{"formula": "Ba2(C2HO4)2(C2O4)·2H2O", "sg": "No. 14", "xc": "r2SCAN+rVV10", "principal EFG component V_zz at the Ba site [×10²¹ V/m²]": 9.62, "asymmetry parameter η of the Ba EFG tensor": 0.35, "magnitude of e²qQ/h at the Ba site [MHz]": 54.9, "frequency of the uppermost Ba NQR line [MHz]": 28.0}
{"formula": "Ti5Ta2Nb5 intermetallic", "sg": "No. 12", "xc": "DFT-r2SCAN", "principal EFG component V_zz at the Ta site [×10²¹ V/m²]": 1.37, "asymmetry parameter η of the Ta EFG tensor": 0.76, "magnitude of e²qQ/h at the Ta site [MHz]": 105, "frequency of the uppermost Ta NQR line [MHz]": 21.1}
{"formula": "FrSnBr3", "sg": "Pm-3m", "xc": "r2SCAN+rVV10", "principal EFG component V_zz at the Fr site [×10²¹ V/m²]": 0.00, "principal EFG component V_zz at the Sn site [×10²¹ V/m²]": 0.00, "principal EFG component V_zz at the Br site [×10²¹ V/m²]": 23.2, "asymmetry parameter η of the Br EFG tensor": 0.00, "magnitude of e²qQ/h at the Br site [MHz]": 173, "frequency of the uppermost Br NQR line [MHz]": 86.4}
{"formula": "LiSr2ReN4 (lithium strontium rhenium nitride)", "sg": "No. 11", "xc": "DFT-r2SCAN", "principal EFG component V_zz at the Li site [×10²¹ V/m²]": 0.053, "asymmetry parameter η of the Li EFG tensor": 0.39, "magnitude of e²qQ/h at the Li site [MHz]": 0.052, "frequency of the uppermost Li NQR line [MHz]": 0.026, "principal EFG component V_zz at the Re site [×10²¹ V/m²]": -6.58, "asymmetry parameter η of the Re EFG tensor": 0.99}
{"formula": "AgTl2Br2Cl2", "sg": "No. 25", "xc": "r2SCAN+rVV10", "principal EFG component V_zz at the Cl site [×10²¹ V/m²]": 11.6, "asymmetry parameter η of the Cl EFG tensor": 0.12, "magnitude of e²qQ/h at the Cl site [MHz]": 23.0, "frequency of the uppermost Cl NQR line [MHz]": 11.5}
{"formula": "ordered Cs1.5Na0.5AuAs", "sg": "No. 6", "xc": "r2SCAN+rVV10", "principal EFG component V_zz at the Na site [×10²¹ V/m²]": 1.08, "asymmetry parameter η of the Na EFG tensor": 0.66, "magnitude of e²qQ/h at the Na site [MHz]": 2.73, "frequency of the uppermost Na NQR line [MHz]": 1.46}
{"formula": "KTlSnTe2", "sg": "C2/m", "xc": "r2SCAN+rVV10", "principal EFG component V_zz at the K site [×10²¹ V/m²]": 0.83, "asymmetry parameter η of the K EFG tensor": 0.90, "magnitude of e²qQ/h at the K site [MHz]": 1.21, "frequency of the uppermost K NQR line [MHz]": 0.681, "principal EFG component V_zz at the Tl site [×10²¹ V/m²]": -18.3, "asymmetry parameter η of the Tl EFG tensor": 0.32}
{"formula": "Cs2KRuF6", "sg": "Fm-3m", "xc": "DFT-r2SCAN", "principal EFG component V_zz at the F site [×10²¹ V/m²]": 11.1, "asymmetry parameter η of the F EFG tensor": 0.00}
{"formula": "Pd4PtSb2 (palladium platinum antimonide)", "sg": "No. 123", "xc": "DFT-r2SCAN", "principal EFG component V_zz at the Pd site [×10²¹ V/m²]": -3.89, "asymmetry parameter η of the Pd EFG tensor": 0.93, "magnitude of e²qQ/h at the Pd site [MHz]": 62.1, "frequency of the uppermost Pd NQR line [MHz]": 16.6}
{"formula": "C19H15ClN2O", "sg": "P-1", "xc": "r2SCAN+rVV10", "principal EFG component V_zz at the O site [×10²¹ V/m²]": 13.3, "asymmetry parameter η of the O EFG tensor": 0.07, "magnitude of e²qQ/h at the O site [MHz]": 8.26, "frequency of the uppermost O NQR line [MHz]": 2.48, "principal EFG component V_zz at the Cl site [×10²¹ V/m²]": 34.2, "asymmetry parameter η of the Cl EFG tensor": 0.12}
{"formula": "Ti2TaAlC2 (titanium tantalum aluminum carbide)", "sg": "No. 194", "xc": "DFT-r2SCAN", "principal EFG component V_zz at the Ti site [×10²¹ V/m²]": 2.25, "asymmetry parameter η of the Ti EFG tensor": 0.00, "magnitude of e²qQ/h at the Ti site [MHz]": 13.5, "frequency of the uppermost Ti NQR line [MHz]": 2.88, "principal EFG component V_zz at the Ta site [×10²¹ V/m²]": -5.60, "asymmetry parameter η of the Ta EFG tensor": 0.00}
{"formula": "LaCo2Al3 intermetallic", "sg": "No. 63", "xc": "DFT-r2SCAN", "principal EFG component V_zz at the La site [×10²¹ V/m²]": -14.6, "asymmetry parameter η of the La EFG tensor": 0.24, "magnitude of e²qQ/h at the La site [MHz]": 72.6, "frequency of the uppermost La NQR line [MHz]": 15.5, "principal EFG component V_zz at the Co site [×10²¹ V/m²]": 1.75, "asymmetry parameter η of the Co EFG tensor": 0.76}
{"formula": "TaFeRhPt intermetallic", "sg": "No. 47", "xc": "DFT-r2SCAN", "principal EFG component V_zz at the Fe site [×10²¹ V/m²]": 3.97, "asymmetry parameter η of the Fe EFG tensor": 0.36}
{"formula": "FrLaHgTe3 (francium lanthanum mercury telluride)", "sg": "No. 63", "xc": "r2SCAN+rVV10", "principal EFG component V_zz at the Fr site [×10²¹ V/m²]": 5.89, "principal EFG component V_zz at the La site [×10²¹ V/m²]": 4.16, "magnitude of e²qQ/h at the La site [MHz]": 20.7, "frequency of the uppermost La NQR line [MHz]": 4.42}
{"formula": "TlO(OH)", "sg": "Pmn21", "xc": "DFT-r2SCAN", "principal EFG component V_zz at the Tl site [×10²¹ V/m²]": -10.6, "asymmetry parameter η of the Tl EFG tensor": 0.69, "principal EFG component V_zz at the H site [×10²¹ V/m²]": 2.38, "asymmetry parameter η of the H EFG tensor": 0.05, "magnitude of e²qQ/h at the H site [MHz]": 0.165, "frequency of the uppermost H NQR line [MHz]": 0.125}
{"formula": "MgZrSe3", "sg": "P21/m", "xc": "r2SCAN+rVV10", "principal EFG component V_zz at the Mg site [×10²¹ V/m²]": -0.142, "asymmetry parameter η of the Mg EFG tensor": 0.39, "magnitude of e²qQ/h at the Mg site [MHz]": 0.686, "frequency of the uppermost Mg NQR line [MHz]": 0.200, "principal EFG component V_zz at the Zr site [×10²¹ V/m²]": -2.40, "asymmetry parameter η of the Zr EFG tensor": 0.53}
{"formula": "Ba3Ir4Zn4", "sg": "I-43m", "xc": "DFT-r2SCAN", "principal EFG component V_zz at the Ba site [×10²¹ V/m²]": -15.2, "asymmetry parameter η of the Ba EFG tensor": 0.00, "magnitude of e²qQ/h at the Ba site [MHz]": 87.0, "frequency of the uppermost Ba NQR line [MHz]": 43.5, "principal EFG component V_zz at the Zn site [×10²¹ V/m²]": -9.96, "asymmetry parameter η of the Zn EFG tensor": 0.00}
{"formula": "Y2PdAu", "sg": "P4/mmm", "xc": "DFT-r2SCAN", "principal EFG component V_zz at the Y site [×10²¹ V/m²]": 0.09, "asymmetry parameter η of the Y EFG tensor": 0.00, "principal EFG component V_zz at the Pd site [×10²¹ V/m²]": -0.11, "asymmetry parameter η of the Pd EFG tensor": 0.00}
{"formula": "Ca5Bi2As2", "sg": "Cmce", "xc": "r2SCAN+rVV10", "principal EFG component V_zz at the Bi site [×10²¹ V/m²]": -65.3, "asymmetry parameter η of the Bi EFG tensor": 0.85, "magnitude of e²qQ/h at the Bi site [MHz]": 667, "frequency of the uppermost Bi NQR line [MHz]": 104, "principal EFG component V_zz at the As site [×10²¹ V/m²]": -2.79, "asymmetry parameter η of the As EFG tensor": 0.77}
{"formula": "Rb2K2ZnBi2 intermetallic", "sg": "No. 166", "xc": "r2SCAN+rVV10", "principal EFG component V_zz at the Rb site [×10²¹ V/m²]": 5.03, "asymmetry parameter η of the Rb EFG tensor": 0.00, "magnitude of e²qQ/h at the Rb site [MHz]": 16.2, "frequency of the uppermost Rb NQR line [MHz]": 8.12, "principal EFG component V_zz at the K site [×10²¹ V/m²]": 0.52, "asymmetry parameter η of the K EFG tensor": 0.00}
{"formula": "NbHTeS", "sg": "No. 160", "xc": "r2SCAN+rVV10", "principal EFG component V_zz at the Nb site [×10²¹ V/m²]": -2.09, "asymmetry parameter η of the Nb EFG tensor": 0.00, "magnitude of e²qQ/h at the Nb site [MHz]": 16.2, "frequency of the uppermost Nb NQR line [MHz]": 2.70, "principal EFG component V_zz at the H site [×10²¹ V/m²]": -0.65, "asymmetry parameter η of the H EFG tensor": 0.00}
{"formula": "La2Fe5C4 (lanthanum iron carbide)", "sg": "No. 69", "xc": "DFT-r2SCAN", "principal EFG component V_zz at the La site [×10²¹ V/m²]": -19.2, "asymmetry parameter η of the La EFG tensor": 0.80, "magnitude of e²qQ/h at the La site [MHz]": 95.5, "frequency of the uppermost La NQR line [MHz]": 19.0, "principal EFG component V_zz at the C site [×10²¹ V/m²]": 0.75, "asymmetry parameter η of the C EFG tensor": 0.16}
{"formula": "Cr2P3O12", "sg": "No. 167", "xc": "r2SCAN+U", "principal EFG component V_zz at the Cr site [×10²¹ V/m²]": -2.71, "asymmetry parameter η of the Cr EFG tensor": 0.01, "magnitude of e²qQ/h at the Cr site [MHz]": 9.82, "frequency of the uppermost Cr NQR line [MHz]": 4.91, "principal EFG component V_zz at the P site [×10²¹ V/m²]": 0.96, "asymmetry parameter η of the P EFG tensor": 0.39}
{"formula": "MgVO3 (magnesium vanadium oxide)", "sg": "No. 63", "xc": "r2SCAN+U", "principal EFG component V_zz at the Mg site [×10²¹ V/m²]": -0.186, "asymmetry parameter η of the Mg EFG tensor": 0.14, "magnitude of e²qQ/h at the Mg site [MHz]": 0.893, "frequency of the uppermost Mg NQR line [MHz]": 0.267, "principal EFG component V_zz at the V site [×10²¹ V/m²]": 7.81, "asymmetry parameter η of the V EFG tensor": 0.06}